First-principles data

compound & symmetry & system & method & result \\
\hline
orthorhombic In₄SnTe₇ & Pmn2₁ & - & r2SCAN+rVV10 & elastic tensor component C44 6.9 GPa; elastic tensor component C55 7.0 GPa; elastic tensor component C66 6.1 GPa \\
hexagonal AgAuIn₄ & P-6m2 & superlattice, 3/3 stacking & r2SCAN & calculated VBM–CBM gap 0.0 eV \\